{"compound": "YAlB₂O₆", "space_group": "R3̄", "method": "PBEsol", "C33 [GPa]": 218.6, "C44 [GPa]": 72.05, "isotropic Poisson ratio (VRH)": 0.297, "isotropic aggregate VP [km s⁻¹]": 8.489, "transverse sound velocity vt of the polycrystalline aggregate [km s⁻¹]": 4.561, "ΘD (elastic) [K]": 710.9}
{"compound": "KPb₂Cl₅", "space_group": "P2₁/c", "method": "LAK", "C33 [GPa]": 40.3, "C44 [GPa]": 12.5, "C66 [GPa]": 14.5}
{"compound": "IrAgNi₂Al₄", "space_group": "R3̄m", "method": "r2SCAN", "C33 [GPa]": 289.8, "C44 [GPa]": 58.82, "isotropic Poisson ratio (VRH)": 0.326, "isotropic aggregate VP [km s⁻¹]": 5.629, "transverse sound velocity vt of the polycrystalline aggregate [km s⁻¹]": 2.859, "ΘD (elastic) [K]": 403.0}
{"compound": "NbPt₂Al₅", "space_group": "I4/mmm", "method": "HSE06", "C33 [GPa]": 242.0, "C44 [GPa]": 86.42, "isotropic Poisson ratio (VRH)": 0.290, "isotropic aggregate VP [km s⁻¹]": 5.318, "transverse sound velocity vt of the polycrystalline aggregate [km s⁻¹]": 2.894, "ΘD (elastic) [K]": 387.1}